{"compound": "Hg₂Zn₃Se₃Te₂", "space_group": "Cm, #8", "method": "DFT-PBEsol", "calculated E_gap [eV]": 0.00}
{"compound": "CuAgCd₄Ga₂Se₈", "space_group": "Pm, #6", "method": "DFT-PBEsol", "mean atomic volume [Å^3/atom]": 25.5}
{"compound": "Ba₂MgAg₄Ga₃", "space_group": "P4̄m2, #115", "method": "DFT (r2SCAN)", "formation enthalpy [eV per atom]": -0.28}
{"compound": "delafossite copper scandium oxide", "space_group": "R3̄m, #166", "method": "DFT (r2SCAN)", "specific heat capacity at 300 K [J/g·K]": 0.561}
{"compound": "C₁₂H₉Ag₃As₂N₂O₁₂", "space_group": "P1̄, #2", "method": "r²SCAN+rVV10", "effective mass of electrons in the layer plane [m_0]": 8.2, "conduction-band density-of-states effective mass [m_0]": 14, "Nc at 300 K [cm^-3]": 1.3e+21, "ΔE to next CB [eV]": 0.00, "mh* [m_0]": 7.6, "hole eff. mass (in-plane) [m_0]": 5.1}
{"compound": "K₄U₃TiO₁₂", "space_group": "I4/mmm, #139", "method": "r²SCAN+U", "mean Bader atomic volume of potassium [Å3]": 17.5, "mean Bader atomic volume of uranium [Å3]": 14.7, "mean Bader atomic volume of titanium [Å3]": 7.5, "mean Bader atomic volume of oxygen [Å3]": 14.6}
{"compound": "Cd₂AlPN₄", "space_group": "Pmn2₁, #31", "method": "DFT (r2SCAN)", "remark": "without LO-TO splitting", "highest-frequency Γ mode without LO–TO splitting [cm-1]": 961}
{"compound": "LaIrPdGa2", "space_group": "P4/nmm", "method": "DFT (r2SCAN)", "absolute value of the nuclear quadrupole coupling constant of palladium [MHz]": 159, "highest pure quadrupole resonance frequency of palladium [MHz]": 47.6}
{"compound": "SnB₂TiO₆", "space_group": "R3̄, #148", "method": "hybrid DFT (HSE06)", "mean atomic volume [Å^3/atom]": 11.2}
{"compound": "Cmcm Pd₃S(110)/I4̄2d AgInS₂(101) contact", "method": "r²SCAN+rVV10 with HSE06 band edges", "remark": "this method failed a lab check: a barrier's change between two metals on one substrate", "n-type barrier height [eV]": 0.46, "p-type barrier height [eV]": 1.00}
{"compound": "Pd2Au7CuSn6", "space_group": "Pm", "system": "Ag substituting for Au (site 5 of 7), 14.3% Ag", "method": "DFT (r2SCAN)", "remark": "doubtful: the cells may differ in a second way, such as a distortion that only some of them made, so their differences needn't come from the stated change", "cell parameter a [angstrom]": 7.745, "length of lattice vector b [angstrom]": 4.425, "lattice constant c [angstrom]": 9.968, "avg. dopant–NN distance (10 neighbors) [angstrom]": 2.952, "change in cell volume per atom [%]": 2.271}
{"compound": "Mg₇In₂", "space_group": "P3̄1m, #162", "method": "DFT (r2SCAN)", "second-order elastic constant C11 [GPa]": 64.9, "second-order elastic constant C12 [GPa]": 32.0, "second-order elastic constant C13 [GPa]": 28.1, "second-order elastic constant C33 [GPa]": 77.9, "second-order elastic constant C44 [GPa]": 22.2, "second-order elastic constant C15 [GPa]": 4.2}
{"compound": "CsNaLiSb", "space_group": "P2₁/m, #11", "method": "r²SCAN+rVV10", "electron effective mass at 13° from [101] [m_0]": 0.18, "electron effective mass at 7° from [101̄] [m_0]": 0.24, "b-axis electron effective mass [m_0]": 0.29}
{"compound": "trimolybdenum phosphide", "space_group": "I4̄2m, #121", "method": "DFT (r2SCAN)", "maximum phonon frequency ω_max at the Gamma point (no NAC) [cm-1]": 427, "lowest optic-mode frequency ω_opt,min [cm-1]": 67, "rms vibrational wavenumber [cm-1]": 239}
{"compound": "BiSiSe₃", "space_group": "R3̄, #148", "method": "r²SCAN+rVV10", "vibrational Helmholtz energy A_vib at 50 K [meV per atom]": 30, "vibrational Helmholtz energy A_vib at 100 K [meV per atom]": 24, "vibrational Helmholtz energy A_vib at 200 K [meV per atom]": 0.0, "vibrational Helmholtz energy A_vib at 298 K [meV per atom]": -34, "vibrational Helmholtz energy A_vib at 600 K [meV per atom]": -183, "vibrational Helmholtz energy A_vib at 1000 K [meV per atom]": -438}
{"compound": "YGa on O-terminated diamond(111)", "method": "DFT (r2SCAN)", "energy per unit interface area [J/m^2]": -5.26}